Simulation summary

K0.5Na0.5Ta0.5Nb0.5O3–LaGaO3 heterointerface, pseudomorphic on SrTiO3(001)
functional: a dielectric-dependent hybrid + SOC
VBO (first layer − the second layer): -0.027 eV
theoretical bandgap of the first layer: 3.525 eV
theoretical bandgap of the second layer: 5.777 eV

SrHf0.25Ti0.75O3–K0.5Ag0.5NbO3 heterointerface, pseudomorphic on K0.5Ag0.5NbO3(001)
functional: a dielectric-dependent hybrid + SOC
VBO (first layer − the second layer): -0.379 eV
theoretical bandgap of the first layer: 3.692 eV
theoretical bandgap of the second layer: 2.731 eV

PbTiO3–LaAl0.5Lu0.5O3 heterointerface, pseudomorphic on SrTiO3(001)
functional: a dielectric-dependent hybrid + SOC
VBO (first layer − the second layer): 1.018 eV
theoretical bandgap of the first layer: 2.410 eV
theoretical bandgap of the second layer: 6.658 eV

PbSn0.25Ti0.75O3–PbTiO3 heterointerface, pseudomorphic on PbTiO3(001)
functional: a dielectric-dependent hybrid + SOC
VBO (first layer − the second layer): -0.162 eV
theoretical bandgap of the first layer: 2.584 eV
theoretical bandgap of the second layer: 2.467 eV